{"compound": "Ga3I", "space_group": "No. 122", "method": "r2SCAN+rVV10", "shear modulus [GPa]": 14, "E [GPa]": 37}
{"compound": "Ba3Zn2In3", "space_group": "Cmcm", "method": "DFT-r2SCAN", "shear modulus [GPa]": 15.9, "E [GPa]": 40.6, "ν": 0.27, "density [g/cm^3]": 5.65, "hydrostatic bulk modulus [GPa]": 29.8, "elastic anisotropy index Aᵁ": 0.72}
{"compound": "AgGa(SeO4)2", "space_group": "C2/m", "method": "DFT-r2SCAN", "shear modulus [GPa]": 27.4, "E [GPa]": 69.6, "ν": 0.27, "density [g/cm^3]": 4.82, "hydrostatic bulk modulus [GPa]": 36.1, "elastic anisotropy index Aᵁ": 2.5}
{"compound": "Th5Sn4", "space_group": "P63/mcm", "method": "r2SCAN+rVV10", "shear modulus [GPa]": 47, "E [GPa]": 119}
{"compound": "Fe3P", "space_group": "No. 82", "method": "DFT-r2SCAN", "shear modulus [GPa]": 74, "E [GPa]": 194}
{"compound": "AgP4N7", "space_group": "Pmn21", "method": "DFT-r2SCAN", "shear modulus [GPa]": 76.0, "E [GPa]": 186, "ν": 0.23, "density [g/cm^3]": 3.99, "hydrostatic bulk modulus [GPa]": 113, "elastic anisotropy index Aᵁ": 0.57}
{"compound": "Fe8Ni", "space_group": "No. 139", "method": "DFT-r2SCAN", "shear modulus [GPa]": 82.4, "E [GPa]": 215, "ν": 0.31, "density [g/cm^3]": 8.02, "hydrostatic bulk modulus [GPa]": 185, "elastic anisotropy index Aᵁ": 1.1}
{"compound": "La5Sn2Te2", "space_group": "No. 64", "method": "r2SCAN+rVV10", "shear modulus [GPa]": 24.7, "E [GPa]": 64.2, "ν": 0.30, "density [g/cm^3]": 6.70, "hydrostatic bulk modulus [GPa]": 53.3, "elastic anisotropy index Aᵁ": 0.85}
{"compound": "TbZnSn2", "space_group": "No. 129", "method": "DFT-r2SCAN", "shear modulus [GPa]": 36.5, "E [GPa]": 93.0, "ν": 0.27, "density [g/cm^3]": 8.26, "hydrostatic bulk modulus [GPa]": 67.1, "elastic anisotropy index Aᵁ": 0.33}
{"compound": "Nd4Cu5O11", "space_group": "No. 12", "method": "r2SCAN+U", "shear modulus [GPa]": 52, "E [GPa]": 137}
{"compound": "ordered Hf0.75Ti0.25P", "space_group": "No. 156", "method": "DFT-r2SCAN", "shear modulus [GPa]": 92.2, "E [GPa]": 229, "ν": 0.24, "density [g/cm^3]": 8.45, "hydrostatic bulk modulus [GPa]": 148, "elastic anisotropy index Aᵁ": 0.58}
{"compound": "ordered Ba0.5Ca2.5Ag", "space_group": "No. 71", "method": "DFT-r2SCAN", "shear modulus [GPa]": 7.3, "E [GPa]": 19.7, "ν": 0.34, "density [g/cm^3]": 3.05, "hydrostatic bulk modulus [GPa]": 20.6, "elastic anisotropy index Aᵁ": 1.1}
{"compound": "ScTi2Sn", "space_group": "No. 63", "method": "DFT-r2SCAN", "shear modulus [GPa]": 53.5, "E [GPa]": 135, "ν": 0.26, "density [g/cm^3]": 5.25, "hydrostatic bulk modulus [GPa]": 92.9, "elastic anisotropy index Aᵁ": 1.1}
{"compound": "CaMg6NiO8", "space_group": "No. 123", "method": "r2SCAN+U", "shear modulus [GPa]": 117, "E [GPa]": 282, "ν": 0.20, "density [g/cm^3]": 3.88, "hydrostatic bulk modulus [GPa]": 159, "elastic anisotropy index Aᵁ": 0.04}
{"compound": "Ba2SrWO6", "space_group": "No. 14", "method": "DFT-r2SCAN", "shear modulus [GPa]": 38.0, "E [GPa]": 103, "ν": 0.35, "density [g/cm^3]": 6.73, "hydrostatic bulk modulus [GPa]": 112, "elastic anisotropy index Aᵁ": 0.88}
{"compound": "CaAlGeH", "space_group": "No. 129", "method": "DFT-r2SCAN", "shear modulus [GPa]": 34, "E [GPa]": 84}
{"compound": "Ti5Ge3C", "space_group": "No. 193", "method": "DFT-r2SCAN", "shear modulus [GPa]": 111, "E [GPa]": 267, "ν": 0.21, "density [g/cm^3]": 6.01, "hydrostatic bulk modulus [GPa]": 151, "elastic anisotropy index Aᵁ": 0.01}
{"compound": "C10H24AlN3", "space_group": "P-1", "method": "r2SCAN+rVV10", "shear modulus [GPa]": 5.6, "E [GPa]": 14.5, "ν": 0.30, "density [g/cm^3]": 1.20, "hydrostatic bulk modulus [GPa]": 11.4, "elastic anisotropy index Aᵁ": 1.9}
{"compound": "Fe17O18", "space_group": "No. 2", "method": "r2SCAN+U", "shear modulus [GPa]": 64, "E [GPa]": 171}
{"compound": "Li2TiS3", "space_group": "No. 12", "method": "DFT-r2SCAN", "shear modulus [GPa]": 37.1, "E [GPa]": 90.6, "ν": 0.22, "density [g/cm^3]": 2.66, "hydrostatic bulk modulus [GPa]": 53.6, "elastic anisotropy index Aᵁ": 0.19}
{"compound": "YFe5B2", "space_group": "No. 71", "method": "DFT-r2SCAN", "shear modulus [GPa]": 102, "E [GPa]": 256, "ν": 0.25, "density [g/cm^3]": 6.87, "hydrostatic bulk modulus [GPa]": 168, "elastic anisotropy index Aᵁ": 0.95}
{"compound": "MnCo4Ru2B5", "space_group": "P-3m1", "method": "DFT-r2SCAN", "shear modulus [GPa]": 82, "E [GPa]": 219}
{"compound": "Y2Al2Ge", "space_group": "Cmcm", "method": "DFT-r2SCAN", "shear modulus [GPa]": 57.1, "E [GPa]": 138, "ν": 0.21, "density [g/cm^3]": 4.51, "hydrostatic bulk modulus [GPa]": 79.9, "elastic anisotropy index Aᵁ": 0.22}
{"compound": "Zr6IrBi2", "space_group": "P-62m", "method": "DFT-r2SCAN", "shear modulus [GPa]": 61.4, "E [GPa]": 157, "ν": 0.28, "density [g/cm^3]": 9.44, "hydrostatic bulk modulus [GPa]": 117, "elastic anisotropy index Aᵁ": 0.15}
{"compound": "V14Mo31N48", "space_group": "No. 162", "method": "DFT-r2SCAN", "shear modulus [GPa]": 247.8, "E [GPa]": 601}
{"compound": "ordered Cd0.2Zn0.8Te", "space_group": "No. 156", "method": "DFT-r2SCAN", "shear modulus [GPa]": 22, "E [GPa]": 56}
{"compound": "HfZr2O3", "space_group": "No. 189", "method": "DFT-r2SCAN", "shear modulus [GPa]": 129, "E [GPa]": 322}
{"compound": "Ca2VO4", "space_group": "P21/c", "method": "r2SCAN+U", "shear modulus [GPa]": 37.5, "E [GPa]": 99.8, "ν": 0.33, "density [g/cm^3]": 3.51, "hydrostatic bulk modulus [GPa]": 93.7, "elastic anisotropy index Aᵁ": 1.4}
{"compound": "ZnIn2P2Te", "space_group": "No. 31", "method": "r2SCAN+rVV10", "shear modulus [GPa]": 31, "E [GPa]": 79}
{"compound": "CuSiO3", "space_group": "No. 62", "method": "r2SCAN+U", "shear modulus [GPa]": 69, "E [GPa]": 181}
{"compound": "YCo2RhB2", "space_group": "No. 65", "method": "DFT-r2SCAN", "shear modulus [GPa]": 127, "E [GPa]": 318, "ν": 0.25, "density [g/cm^3]": 7.95, "hydrostatic bulk modulus [GPa]": 210, "elastic anisotropy index Aᵁ": 0.18}
{"compound": "Pd2AlTe", "space_group": "P4/nmm", "method": "DFT-r2SCAN", "shear modulus [GPa]": 19, "E [GPa]": 49}